{"compound": "Cd₂AlSbSe₂", "space_group": "Pmn2₁", "method": "HSE06", "magnetization M [μB per atom]": 0.00}
{"compound": "SrAuSF", "space_group": "Cmme", "method": "r2SCAN+rVV10", "magnetization M [μB per atom]": 0.00}
{"compound": "ordered Mg₁.₅Hg₀.₅Pt", "space_group": "P4/mmm", "method": "r2SCAN", "magnetization M [μB per atom]": 0.00}
{"compound": "SrPd9P5", "space_group": "P63/mmc", "method": "r2SCAN", "magnetization M [μB per atom]": 0.00}